Computed values

r2SCAN meta-GGA predicts that ScMnZn17 in R3m has a distance to the convex hull of 42 meV/atom, an E_coh of 1.79 eV atom⁻¹, a DOS at E_F of 0.26 per eV per atom, a bare linear specific-heat coefficient γ_b of 11.8 mJ/(mol K²) and a mass per unit volume of 7.11 g/cm³.
r2SCAN+rVV10 gives YRhBi2 in P4/nmm a distance to the convex hull of 54 meV/atom, an E_coh of 4.45 eV atom⁻¹, a DOS at E_F of 0.50 per eV per atom, a bare linear specific-heat coefficient γ_b of 4.76 mJ/(mol K²), a mass per unit volume of 10.4 g/cm³ and a formation energy per atom including spin-orbit coupling of -0.602 eV atom⁻¹.
r2SCAN meta-GGA gives Sr3La3Si4 in Amm2 a distance to the convex hull of 36 meV/atom, an E_coh of 4.19 eV atom⁻¹, a DOS at E_F of 0.23 per eV per atom, a bare linear specific-heat coefficient γ_b of 5.4 mJ/(mol K²) and a mass per unit volume of 4.42 g/cm³.
a learned potential, harmonic, at constant volume, without any electrons' part, on a structure that the potential relaxed and DFT didn't gives SrLaNiNbO6 in P21/m a MLIP harmonic C_V(298 K) of 199 J/(mol K).
r2SCAN meta-GGA gives Ba2Au3Zn6 in P-62m a distance to the convex hull of 85 meV/atom, an E_coh of 2.49 eV atom⁻¹, a DOS at E_F of 0.47 per eV per atom, a bare linear specific-heat coefficient γ_b of 12.2 mJ/(mol K²), a mass per unit volume of 8.57 g/cm³ and a formation energy per atom including spin-orbit coupling of -0.387 eV atom⁻¹.
r2SCAN meta-GGA predicts that BaSr2Al9 in R-3m has a distance to the convex hull of 52 meV/atom, an E_coh of 3.39 eV atom⁻¹, a DOS at E_F of 0.46 per eV per atom, a bare linear specific-heat coefficient γ_b of 13.0 mJ/(mol K²) and a mass per unit volume of 3.41 g/cm³.
PBEsol+DMFT gives HfTiSe2Te2 in P2/m an electronic specific heat coefficient C_el/T of 3.510 mJ/(mol K²).
r2SCAN meta-GGA gives Sr2Pt2Al3 in C2/m a distance to the convex hull of 19 meV/atom, an E_coh of 4.57 eV atom⁻¹, a DOS at E_F of 0.38 per eV per atom, a bare linear specific-heat coefficient γ_b of 6.30 mJ/(mol K²), a mass per unit volume of 6.90 g/cm³ and a formation energy per atom including spin-orbit coupling of -0.883 eV atom⁻¹.